CrTa2S6 (C2/m) by r2SCAN+rVV10 → on-site magnetic moment m_Cr 2.54 μB, on-site magnetic moment m_Ta -0.06 μB
Cs2PdPu3O12 (C2/m) by r²SCAN → on-site magnetic moment m_Pd 0.41 μB
Mn4TiS8 (R-3m, #166) by r²SCAN → on-site magnetic moment m_Ti 0.35 μB
CsNiO2 (C2/m, #12) by r2SCAN+U → on-site magnetic moment m_Ni 0.82 μB
FeCo3 (P4/nmm, #129) by r²SCAN → on-site magnetic moment m_Fe 2.99 μB
Ag2BrClF (C2/m, #12) by r2SCAN+rVV10 → on-site magnetic moment m_Br 0.20 μB, on-site magnetic moment m_Cl 0.17 μB, on-site magnetic moment m_F 0.09 μB
GdRu3B2 (P6/mmm, #191) by r²SCAN → on-site magnetic moment m_Gd 7.12 μB, on-site magnetic moment m_Ru -0.24 μB
Sr2SeBr2F (Ibam) by r2SCAN+rVV10 → on-site magnetic moment m_Se 0.07 μB
NaBaVF6 (P312) by r2SCAN+U → on-site magnetic moment m_V 1.55 μB
Eu3Si2S8 (R-3c, #167) by r²SCAN → on-site magnetic moment m_Eu 6.46 μB
LaCeO2Cl2 (P4mm, #99) by r2SCAN+U → on-site magnetic moment m_Ce 0.94 μB
Y4CoRu (C2/c, #15) by r²SCAN → on-site magnetic moment m_Co -1.06 μB, on-site magnetic moment m_Ru 0.07 μB
Sc2HfAl3 (Imma, #74) by r²SCAN → on-site magnetic moment m_Hf 0.06 μB
CsPtOsO6 (Imma, #74) by r²SCAN → on-site magnetic moment m_Pt 0.12 μB, on-site magnetic moment m_Os 0.03 μB
KTc(PO4)2 (R-3, #148) by r²SCAN → on-site magnetic moment m_Tc 1.18 μB
CaLa12Ni6 (Im-3, #204) by r²SCAN → on-site magnetic moment m_Ca 0.18 μB
Y3ScMg6 (P2_1/m, #11) by r²SCAN → on-site magnetic moment m_Sc -0.05 μB
Ca2AgRuO6 (R3, #146) by r²SCAN → on-site magnetic moment m_Ag -0.43 μB, on-site magnetic moment m_Ru 1.10 μB
Ce3Ga (Pm-3m, #221) by r²SCAN → on-site magnetic moment m_Ce 1.12 μB, on-site magnetic moment m_Ga -0.11 μB
Egyptian blue (CaCuSi4O10) by r2SCAN+U → on-site magnetic moment m_Cu 0.74 μB
CuV4Se8 (F-43m, #216) by r²SCAN → on-site magnetic moment m_Cu -0.06 μB, on-site magnetic moment m_V 1.50 μB
Fe6RhIr (P4/mmm, #123) by r²SCAN → on-site magnetic moment m_Rh 1.04 μB, on-site magnetic moment m_Ir 0.86 μB
NaCuCo2F8 (Cmmm, #65) by r2SCAN+U → on-site magnetic moment m_Cu -1.04 μB, on-site magnetic moment m_Co 2.68 μB
RbCrSe2 (R3m) by r²SCAN → on-site magnetic moment m_Cr 3.01 μB
CrFe5 (C2/m, #12) by r²SCAN → on-site magnetic moment m_Cr -2.38 μB
LuNiO3 (Imma, #74) by r2SCAN+U → on-site magnetic moment m_Ni 1.14 μB [experimental value: LuNiO3 (monoclinic P21/n, P21/c): ordered moment = 1.4 μB (for Ni, larger-moment Ni site, charge-ordered)]
Co3Rh2 (Immm, #71) by r²SCAN → on-site magnetic moment m_Rh 0.91 μB
FrGdMo2O8 (P-3m1, #164) by r2SCAN+U → on-site magnetic moment m_Gd 6.85 μB
Sc6NiSn2 (P-62m, #189) by r²SCAN → on-site magnetic moment m_Ni 0.14 μB, on-site magnetic moment m_Sn -0.06 μB
CaCoTeO6 (Cc, #9) by r2SCAN+U → on-site magnetic moment m_Co 0.91 μB
EuSi7N10 (Pc, #7) by r²SCAN → on-site magnetic moment m_Eu 6.82 μB
CoNi5Pt6 (Cmmm, #65) by r²SCAN → on-site magnetic moment m_Co 2.29 μB